DFT results

Q: What does DFT-HSE06 give for neutral Rh_V (site 1 of 2) in TaV5Rh2 in P-4m2, #115 (supercell size: 32 atoms, reference: pure elements) (remark: doubtful: it includes the strain energy of another functional's geometry)?
A: The defect formation energy is -0.34 eV.

Task: estimate the DFT-r2SCAN result for neutral Al_As (site 4 of 4) in GaAl7As4Sb4 in R3m, #160 (supercell size: 48 atoms, reference: pure elements) (remark: doubtful: it includes the strain energy of another functional's geometry).
Answer: defect formation energy 3.60 eV

Task: estimate the DFT-PBEsol result for neutral Ga_In (site 1 of 2) in In2Ga2Al3Sb7 in P1, #1 (supercell size: 28 atoms, reference: pure elements).
Answer: defect formation energy -0.07 eV

Q: What does DFT-r2SCAN give for neutral Vac_Ti in TiAu2 in I4/mmm, #139 (in the titanium-rich limit)?
A: The defect formation energy is 2.11 eV.

Task: estimate the DFT-r2SCAN result for neutral B_i in Hf2WIrO8 in Cmmm, #65 (supercell size: 24 atoms, reference: pure elements) (remark: doubtful).
Answer: defect formation energy 1.00 eV

Q: What does DFT-r2SCAN give for a neutral V vacancy in YVB4 in Pbam (V-rich)?
A: The defect formation energy is 4.33 eV.

Task: estimate the MACE-MPA-0 (machine-learned potential) result for neutral Te_i in ordered CdSe0.5Te0.5 in P-4m2, #115 (supercell size: 32 atoms, reference: pure elements).
Answer: defect formation energy 1.40 eV

Q: What does PET-MAD-S 1.6 (machine-learned potential) give for neutral Vac_Pb (next to 2 S and 4 Te) in Pb6STe5 in P-1, #2 (supercell size: 24 atoms, reference: pure elements)?
A: The defect formation energy is 1.20 eV.

Task: estimate the DFT-HSE06 result for neutral Sc_Sb in K2ScSbTe4 in P2/m, #10 (supercell size: 32 atoms, reference: pure elements) (remark: doubtful: it includes the strain energy of another functional's geometry).
Answer: defect formation energy -3.51 eV

Task: estimate the DFT-PBEsol result for a neutral Ni-on-Fe antisite (next to 5 Co, 6 Fe and 1 Ni) in Mn2Fe3Co4Ni3 in Cm (36-atom cell, from the pure elements) (remark: doubtful).
Answer: defect formation energy -0.16 eV

Q: What does DFT-r2SCAN give for neutral Vac_P in Ca4BiO(PO4)3 in P21/m, #11 (Wyckoff position 2e at (0.03, 0.25, 0.9), P-rich limit)?
A: The defect formation energy is 12.62 eV.

Task: estimate the MS-B86bl result for neutral Cd_Hg in ordered Cd0.6Hg0.4Te in Cm, #8 (supercell size: 30 atoms, reference: pure elements) (remark: doubtful: it includes the strain energy of another functional's geometry).
Answer: defect formation energy -0.47 eV

Q: What does r²SCAN+SOC give for a neutral Y-on-Pt antisite in YRhPt2 in P4/mmm (32-atom cell, from the pure elements) (remark: doubtful: it includes the strain energy of another functional's geometry)?
A: The defect formation energy is 0.06 eV.

Task: estimate the r²SCAN+rVV10 result for neutral Vac_Zr in 1T-ZrSe2 in P-3m1, #164 (in the zirconium-rich limit).
Answer: defect formation energy 6.91 eV

Task: estimate the DFT-HSE06 result for neutral Vac_Ga in CaYIr2Ga in C2, #5 (supercell size: 35 atoms, reference: pure elements) (remark: doubtful: it includes the strain energy of another functional's geometry).
Answer: defect formation energy 2.92 eV

Task: estimate the DFT-PBEsol result for a neutral Rb interstitial in RbAuC2 in P4/mmm (32-atom cell, from the pure elements).
Answer: defect formation energy -0.19 eV

Task: estimate the DFT-r2SCAN result for neutral Vac_Gd in Gd5Lu3O12 in I212121, #24 (4b position, fractional coordinates (0.25, 0.97, 0), gadolinium-rich conditions).
Answer: defect formation energy 13.23 eV

Task: estimate the DFT-HSE06 result for neutral In_Sn in Ag3In4Sn in P3m1, #156 (supercell size: 32 atoms, reference: pure elements) (remark: doubtful: it includes the strain energy of another functional's geometry).
Answer: defect formation energy -0.25 eV

Q: What does PET-MAD-S 1.6 (machine-learned potential) give for neutral Vac_S (next to 2 Mo and 1 Ti) in Ti2WMoS8 in Pmm2, #25 (supercell size: 24 atoms, reference: pure elements) (remark: doubtful: it includes the strain energy of another functional's geometry)?
A: The defect formation energy is 2.64 eV.

Q: What does PBEsol+D3 give for neutral Vac_Ga in SrGa2Se2Te2 in Cccm, #66 (supercell size: 28 atoms, reference: pure elements) (remark: doubtful: it includes the strain energy of another functional's geometry)?
A: The defect formation energy is 3.03 eV.

Q: What does DFT-HSE06 give for neutral Vac_Mo (site 3 of 3) in WMo5N6 in R32, #155 (supercell size: 48 atoms, reference: pure elements) (remark: doubtful: it includes the strain energy of another functional's geometry)?
A: The defect formation energy is -1.36 eV.

Q: What does WC give for neutral Vac_Si (site 3 of 7) in ordered Ge0.1875Si0.8125 in P1, #1 (32-site supercell, μ_Si at the Si-rich limit) (remark: doubtful: it includes the strain energy of another functional's geometry)?
A: The defect formation energy is 3.17 eV.

Task: estimate the DFT-PBEsol result for neutral Vac_C (site 4 of 4) in Hf5Ti2C7 in C2/m, #12 (supercell size: 42 atoms, reference: pure elements).
Answer: defect formation energy 0.77 eV

Q: What does PET-OMAD-S (machine-learned potential) give for neutral Vac_Te (site 3 of 5) in a sheet of HfTe5 (30-site supercell, μ_Hf at the Hf-rich limit)?
A: The defect formation energy is 0.75 eV.